[r²SCAN+U+rVV10] MoO(HSO4)(SO4) (P21/c): electrons per atom (filled shells, O 2p) = 4.8, band centre from the valence band top (filled shells, O 2p) = -3.46 eV
[DFT-r2SCAN] Ni8SnAs2 (P-1): electrons per atom (filled shells, Ni 3d) = 8.9, band centre from the Fermi level (filled shells, Ni 3d) = -1.85 eV, electrons per atom (filled shells, Sn 5s) = 1.4, band centre from the Fermi level (filled shells, Sn 5s) = -8.76 eV, electrons per atom (filled shells, Sn 5p) = 3.1, band centre from the Fermi level (filled shells, Sn 5p) = -4.22 eV
[r²SCAN+rVV10] Cs3Tl3SrBr8 (R-3m): electrons per atom (filled shells, Cs 5p) = 6.0, band centre from the valence band top (filled shells, Cs 5p) = -7.09 eV, electrons per atom (filled shells, Tl 6s) = 2.0, band centre from the valence band top (filled shells, Tl 6s) = -3.23 eV, electrons per atom (filled shells, Tl 6p) = 0.8, electrons per atom (filled shells, Br 4p) = 5.6
[DFT-r2SCAN] AgSnO(AsO4) (C2/c): electrons per atom (filled shells, Ag 4d) = 9.9, band centre from the valence band top (filled shells, Ag 4d) = -1.20 eV, electrons per atom (filled shells, Sn 5s) = 0.6, band centre from the valence band top (filled shells, Sn 5s) = -7.96 eV, electrons per atom (filled shells, Sn 5p) = 0.9, band centre from the valence band top (filled shells, Sn 5p) = -5.62 eV
[DFT-r2SCAN] NdMn2Si2 (I4/mmm): electrons per atom (filled shells, Nd 5d) = 2.4, band centre from the Fermi level (filled shells, Nd 5d) = -2.93 eV, electrons per atom (filled shells, Mn 3d) = 5.6, band centre from the Fermi level (filled shells, Mn 3d) = -3.17 eV, electrons per atom (filled shells, Si 3p) = 3.2, band centre from the Fermi level (filled shells, Si 3p) = -3.34 eV
[DFT-r2SCAN] Sc12Co6Sb (Im-3): electrons per atom (filled shells, Sc 3d) = 1.9, band centre from the Fermi level (filled shells, Sc 3d) = -1.58 eV, electrons per atom (filled shells, Co 3d) = 8.0, band centre from the Fermi level (filled shells, Co 3d) = -1.96 eV, electrons per atom (filled shells, Sb 5s) = 1.6, band centre from the Fermi level (filled shells, Sb 5s) = -10.23 eV
[DFT-r2SCAN] In4Ga5Bi (Pmmn): electrons per atom (filled shells, In 5s) = 1.2, band centre from the Fermi level (filled shells, In 5s) = -4.95 eV, electrons per atom (filled shells, In 5p) = 1.7, electrons per atom (filled shells, Ga 4s) = 1.2, band centre from the Fermi level (filled shells, Ga 4s) = -5.86 eV, electrons per atom (filled shells, Ga 4p) = 1.9
[r²SCAN+rVV10] KScIn2Cl6 (R-3): electrons per atom (filled shells, K 3p) = 6.0, band centre from the valence band top (filled shells, K 3p) = -12.36 eV, electrons per atom (filled shells, Sc 3d) = 1.5, electrons per atom (filled shells, In 5s) = 1.9, band centre from the valence band top (filled shells, In 5s) = -1.73 eV, electrons per atom (filled shells, In 5p) = 0.8